Calculated properties

## tetragonal PtGe4 in P4/nbm, tetragonal
DFT (PBEsol) results
volume of the conventional unit cell (10 atoms): 176.0 Å³

## cubic Ta6NiPt in Pm-3, cubic
HISS results
volume of the conventional unit cell (8 atoms): 133.1 Å³
volume per atom: 16.64 Å³

## InSn2Te3 in P-3m1
PET-OMAD-S (machine-learned potential) results
volume of the conventional unit cell: 181.6 Å³
number of formula units Z: 1
volume per atom: 30.27 Å³

## monoclinic Li3Zn2SbO6 in C2/m, monoclinic
r2SCAN meta-GGA results
volume of the conventional unit cell: 230.9 Å³
number of formula units Z: 2
volume per atom: 9.620 Å³

## SrTa2N4 in Cmcm
r²SCAN+rVV10 results
volume of the conventional unit cell: 348.6 Å³
number of atoms in the cell: 28

## trigonal TlGaBi2 in P3m1, trigonal
PET-OMat-S (machine-learned potential) results
volume of the conventional unit cell (Z = 1): 153.6 Å³

## orthorhombic HfGeTi2Se8 in Pmm2, orthorhombic
r²SCAN+rVV10 results
volume of the conventional unit cell (Z = 1): 292.9 Å³

## tetragonal LaLuN2 in P4/mmm, tetragonal
DFT (PBEsol) results
volume of the conventional unit cell (Z = 1): 63.05 Å³

## TiNiGe half-Heusler
r²SCAN+rVV10 results
volume of the conventional unit cell (12 atoms): 175.9 Å³

## tetragonal ordered W0.2Mo0.8 in I4/m, tetragonal
r2SCAN meta-GGA results
volume of the conventional unit cell: 156.9 Å³
number of atoms in the cell: 10
volume per atom: 15.69 Å³

## zinc-blende cadmium sulphide in F-43m, cubic
DFT (PBEsol) results
volume of the conventional unit cell (Z = 4): 197.8 Å³

## trigonal NaAgPtF6 in P312, trigonal
optB88-vdW results
volume of the conventional unit cell: 134.5 Å³
number of formula units Z: 1

## tetragonal Co8SiN in P-42m, tetragonal
PET-OMat-S (machine-learned potential) results
volume of the conventional unit cell: 118.3 Å³
number of formula units Z: 1
volume per atom: 11.83 Å³

## hexagonal RbC in P-62m, hexagonal
DFT-LDA results
volume of the conventional unit cell: 295.7 Å³
number of formula units Z: 6
volume per atom: 24.64 Å³

## MgLaPdSi2 in I-4m2
PET-MAD-S 1.6 (machine-learned potential) results
volume of the conventional unit cell: 194.5 Å³
number of atoms in the cell: 10

## HfZr2B2 in C2/m
r²SCAN+SOC results
volume of the conventional unit cell (Z = 2): 169.1 Å³